Calculated properties

Calculations on RhEuGe (No. 109) with r2SCAN yield a bulk modulus of 87 GPa. With LDA, we obtain for RhNb (No. 123) an elastic Debye temperature of 397.8 K. With HSE (32% exact exchange), we obtain for Sn in Al27Ga21N48 at +1% strain an energy over the unstrained binaries of 8 meV per cation. With PBE, we obtain for the (11-20) surface of InGa2AlAs4 (R3m) (10.3 Å film) a computed smallest direct gap of 0.879 eV. Calculations on TaHfN3 (No. 62) with r2SCAN yield a volume of 11.4 Å³/atom. With r2SCAN, we obtain for BeNbSi (No. 194) a volume of 12.9 Å³/atom. With PBE, we obtain for Pd3EuSi2 (No. 191) a density of 8.22 g/cm³, an energy above competing phases of 63 meV/atom, a cohesive energy of 4.44 eV/atom and a states at Fermi level of 0.77 per eV per atom. Calculations on ReMnNa2O6 (No. 2) with r2SCAN yield a density of 5.99 g/cm³, an energy above competing phases of 79 meV/atom, a cohesive energy of 4.94 eV/atom and a states at Fermi level of 0.09 per eV per atom. Calculations on SnTaRh2 (No. 139) with r2SCAN yield a formation energy of -0.48 eV/atom. Calculations on ZnPt2W (No. 123) with r2SCAN yield a formation energy of -0.41 eV/atom. With r²SCAN+U, we obtain for VCoO3 (No. 2) a computed band gap of 1.35 eV. With r²SCAN+U+rVV10, we obtain for potassium hexachloromolybdate(IV) (K2MoCl6) (No. 128) a density of 2.75 g/cm³ and an energy above competing phases of -47 meV/atom. Calculations on rubidium nickel chloride (RbNiCl3) (No. 221) with r²SCAN+U+rVV10 yield a largest atomic moment of 1.64 μB, a magnetisation of 0.00 T and a lead of parallel spins over the best other order of -137 meV per magnetic atom. Experiment gives RbNiCl3 (P63/mmc) an ordered moment of 1.3 μB (for Ni, extrapolated to 0 K, neutron diffraction). Calculations on Ca3CCl (No. 221) with r2SCAN yield a magnetic moment of 0.00 μB/atom. Calculations on FeMn3U2Ge4 (No. 129) with r2SCAN yield a density of 9.08 g/cm³, an energy above competing phases of 19 meV/atom, a cohesive energy of 4.43 eV/atom and a states at Fermi level of 0.61 per eV per atom. With PBE, we obtain for the −1.5%-strained stack of SrIrO3 on BaZrO3 with the BaZrO3 terminated by an AO plane a work of separation of 2.96 J/m². Calculations on SnEu3N (No. 221) with r2SCAN yield a density of 7.71 g/cm³, a cohesive energy of 3.94 eV/atom and a states at Fermi level of 1.86 per eV per atom. With HSE06, we obtain for Ca2PdI2 (P-3m1) a computed band gap of 1.02 eV. With r2SCAN, we obtain for Ru: the Ru(0001) surface with 1 Cl, 1 O and 2 H added, structure 66ed1b an energy from the start of -0.34 eV. With r2SCAN, we obtain for AlHfPt2 (No. 194) a density of 14.61 g/cm³, an energy above competing phases of -67 meV/atom, a cohesive energy of 6.56 eV/atom and a states at Fermi level of 0.42 per eV per atom. With PBEsol, we obtain for PtRe (No. 51) (remark: without LO-TO splitting) a highest zone-center phonon of 185 cm-1. Calculations on LiFePO5 (C2/m) (transition: Néel) with r²SCAN+U fit to orders yield a mean-field Néel temperature by the fit to orders of 212 K, a Curie-Weiss temperature by the fit to orders of -212 K, a magnon bandwidth by the fit to orders of 21 meV and a magnon speed by the fit to orders of 8.7 km/s. Calculations on KTlC2O6 (No. 148) with r²SCAN+rVV10 yield a formation energy of -1.49 eV/atom. With r2SCAN, we obtain for high-temperature tetragonal niobium oxyphosphate a computed band gap of 3.28 eV. With r2SCAN, we obtain for Co2ZrGe2 (No. 139) a volume of 14.5 Å³/atom. Calculations on Be2LaSi2 (No. 139) with anisotropic Eliashberg theory in PBEsol yield a superconducting temperature by anisotropic Eliashberg theory of 3.7 K. With r²SCAN+rVV10, we obtain for Ge9As2Te9 (No. 8) a volume of 26.6 Å³/atom. With r²SCAN+rVV10, we obtain for Sr2H2IBr (No. 129) a volume of 23.7 Å³/atom. With r2SCAN, we obtain for VO2 (P4/nmm) a density of 4.42 g/cm³ and a cohesive energy of 5.95 eV/atom. Experimentally, VO2 (P21/c) has a density of 4.65 g/cm³. Experimentally, VO2 (P21/c) has a cohesive energy of 5.96 eV per atom (heats of formation). With r²SCAN with independent particles and HSE06's gap, where absorption reaches 1 per μm, we obtain for MoMgRb4N4 (No. 23) (remark: by direct transitions alone, 0.23 eV above the indirect gap) a photon energy at which absorption reaches 1 per μm of 3.06 eV. With PBEsol, we obtain for BeIrRhSi (No. 216) a resistivity at 300 K of 10.8 μΩ cm. Calculations on a sheet of carbon (C) (No. 166) (2 layers) with rVV10 yield a cleavage energy of 0.43 J/m2.